Computed values

1. Ti$_8$MoAl$_2$ (space group C2/m, No. 12): r²SCAN unit cell volume (22 atoms) 368.7 Å³
2. NaMg$_{11}$Hf$_{11}$TiB$_{48}$ (space group P6/mmm, No. 191): r²SCAN unit cell volume (72 atoms) 707.0 Å³
3. TaNbN$_2$ (space group Imm2, No. 44): PBE unit cell volume 87.21 Å³, number of formula units Z 2
4. LiCoNiAl$_4$ (space group P4/mmm, No. 123): r²SCAN unit cell volume (Z = 1) 94.36 Å³, volume per atom 13.48 Å³
5. cubic antiperovskite Ca$_3$PN: r²SCAN unit cell volume (Z = 1) 103.8 Å³, volume per atom 20.75 Å³
6. Sc$_3$Pt$_2$ (space group P$\bar{3}$m1, No. 164): PET-MAD-S 1.6 (machine-learned potential) cell volume (Z = 1) 101.5 Å³, volume per atom 20.30 Å³
7. BaFeTeO$_6$ (space group P312, No. 149): r²SCAN volume of the unit cell 130.3 Å³, number of atoms in the cell 9
8. A15 V$_3$Pb (space group Pm$\bar{3}$n, No. 223): BLYP unit cell volume 133.1 Å³, number of formula units Z 2
9. Ti$_2$Si$_3$C$_5$ (space group R3m, No. 160): r²SCAN cell volume (hexagonal axes) 342.2 Å³, number of atoms in the cell 30, volume per atom 11.41 Å³
10. Ba$_2$N$_2$F (space group C2/c, No. 15): r2SCAN+D3(BJ)+SOC volume of the unit cell 389.3 Å³, number of atoms in the cell 20, volume per atom 19.46 Å³
11. Cd3IrO6 (space group Ia-3): r²SCAN unit-cell volume 2170 Å³, number of formula units Z 16
12. RhNi (space group P4/mmm, No. 123): PBEsol cell volume V (Z = 1) 24.00 Å³
13. AlB$_2$ (space group P6/mmm, No. 191): r²SCAN cell volume V 25.29 Å³, number of formula units Z 1
14. ordered SnS$_{1.5}$Se$_{0.25}$Te$_{0.25}$ (space group R3m, No. 160): r²SCAN cell volume (hexagonal axes, 36 atoms) 916.2 Å³
15. Sc$_4$Cr$_5$WO$_{24}$ (space group Cmm2, No. 35): r²SCAN unit cell volume (Z = 2) 974.4 Å³
16. K$_4$P$_4$O$_8$N$_4$H$_4$·4H$_2$O (space group P2$_1$/c, No. 14): r²SCAN unit-cell volume (Z = 2) 842.4 Å³